Simulation summary

- tetragonal Mg2In2Bi (space group P4/mbm): r2SCAN+rVV10 interband imaginary permittivity ε″ at 3 eV 8.2, interband imaginary permittivity ε″ at 5 eV 2.3
- LaF3 (space group P63cm): r2SCAN (remark: signs depend on the cell's orientation) purely electronic Pockels coefficient r33 -0.03 pm/V, purely electronic Pockels coefficient r51 0.03 pm/V, purely electronic Pockels coefficient r13 0.03 pm/V
- orthorhombic FeNi3 (space group Pmmm): r2SCAN average Bader charge of Fe 0.42 e, average Bader charge of Ni -0.14 e
- orthorhombic TaVMn (space group Imma): LDA N(E) within ~0.2 eV of E_F 1.080 states/eV per atom
- MgTaPd6 (space group P4/mmm): optB86b-vdW N(E) within ~0.2 eV of E_F 0.454 states/eV per atom
- stannite-type CuZn2GaS4: phonons at Γ and the response to a field (r2SCAN+rVV10) total (electronic + ionic) dielectric constant passed to AMSET 8.9, effective polar-optical-phonon (POP) energy 41 meV
- tetragonal Bi4TiSi2O12 (space group I-42d): r2SCAN incompressibility 55 GPa
- tetragonal Y2Ni4AuAs3 (space group P-4m2): r2SCAN Fermi-level density of states 0.55 per eV per atom
- orthorhombic PrMnSi2 (space group Cmcm): r2SCAN V/N 18.9 Å3/atom
- rhombohedral HfTi3Ir4GeSb3 (space group R3m): r2SCAN minimum over directions of the r2SCAN phonon-limited resistivity ρ at 300 K 158.63 μΩ-cm, resistivity ratio of the least conductive to the most conductive direction at the r2SCAN level 1.51, electrical resistivity due to phonon scattering at 77 K, calculated with Ziman's formula and the r2SCAN functional 24.34 μΩ-cm, temperature coefficient of the phonon-limited resistivity at 300 K in r2SCAN 0.371 % per K, Drude mean free time of electrons at 300 K from the r2SCAN functional 8.2 fs, ħω_p (r²SCAN) 1.82 eV
- orthorhombic BiSc4Se3 (space group Pmmm): r2SCAN elastic shear modulus 43.2 GPa, modulus of elasticity in tension 110 GPa, Poisson's ratio 0.27, ρ 5.88 g cm⁻³, K 79.4 GPa, universal elastic anisotropy index 1.5
- kalistrontite (K2Sr(SO4)2): r2SCAN energy above hull (E_hull) 0.0 meV per atom, energy of cohesion 4.70 eV/atom, ρ 3.32 g cm⁻³ [experiment: density = 3.32 g/cm³ (kalistrontite, from X-ray cell)]